Calculated properties

formula  symmetry  case  theory  remark  result
BaTiO3  C2/m  -  DFT-r2SCAN  -  nearest neighbours (Ti–O) 1.78 Å; nearest neighbours (Ba–O) 2.64 Å
UInBr6  R-3  -  r2SCAN+U  -  mean electron effective mass 13.00 electron masses
LiRb2AsO4  Cmc2_1  -  DFT-HSE06  -  calculated least direct gap 5.71 eV; calculated band gap with spin-orbit coupling 5.67 eV
AlGa2Ca  Cmcm  -  DFT-r2SCAN  -  resistivity times mean free path along worst axis 20.5 ×10⁻¹⁶ Ω m²
AgF  Pm-3m  -  DFT-r2SCAN  elastically unstable  elastic constant (C11) 131 GPa; elastic constant (C12) 76.2 GPa; elastic constant (C44) -1.8 GPa
RbSbAs2O8  P-3  -  DFT-r2SCAN  -  electron density of states mass 0.63 m_e; effective density of conduction states at 300 K 1.3e+19 per cm³; distance to the next conduction band 2.18 eV; hole mass 4.0 m_e; hole density of states mass 6.8 m_e; effective density of valence states at 300 K 4.5e+20 per cm³
Au3Y2La  P4/mmm  -  DFT-r2SCAN  -  shear modulus 27.0 GPa; Young's modulus 73.3 GPa; Poisson ratio 0.36; density 10.4 g/cm³; hydrostatic bulk modulus 86.3 GPa; universal anisotropy index 0.06
SnSe monolayer/Bi(0001) interface  -  -  r2SCAN+rVV10  -  unrelaxed work of separation 0.384 J/m²; spacing 3.16 Å; work function of the contact 4.06 eV; change of vacuum level on adding the sheet 0.0696 eV
FePd3Mn4  P4/mmm  -  DFT-PBEsol  without LO-TO splitting  highest zone-center phonon frequency 273 cm⁻¹
ordered Sn0.25Si0.75  Cm  (001) biaxial strain, ε = +1.5%  GFN1-xTB (tight binding)  -  energy relative to the unstrained cell 4.105 meV/atom; mean in-plane stress, positive in tension 1.804 GPa
GaRh2SrSi  P4/nmm  -  DFT-r2SCAN  -  reflectance (450 nm) 49 %; reflectance (550 nm) 55 %; reflectance (633 nm) 60 %; reflectance (650 nm) 63 %
In5As3S3  Pmm2  -  HSE06 with spin–orbit coupling  -  undoped conductivity over relaxation time (600 K) 0.00026 ×10¹⁸ per Ω m s; undoped conductivity over relaxation time (900 K) 0.010 ×10¹⁸ per Ω m s